CaNi4O6 (Cmcm) | hybrid DFT (HSE06) | theoretical energy gap for one spin direction 3.56 eV
Fe2CrGe (F-43m) | hybrid DFT (HSE06) | theoretical energy gap for one spin direction 0.31 eV